DFT results

We ran r²SCAN+rVV10 with HSE06 band edges on a film of trigonal Ta$_2$C (01-11) on rhombohedral CuAlO$_2$ (01-12) (remark: this method failed a lab check: a barrier's change between two metals on one substrate) and found that its electron barrier is 1.25 eV and its hole barrier is 2.24 eV.

When P4/nmm TaMoN(001) on P63/mmc BN(0001) is calculated with r²SCAN+rVV10 with HSE06 band edges (remark: this method failed a lab check: a barrier's change between two metals on one substrate), the electron barrier is 1.07 eV and the hole barrier is 4.45 eV.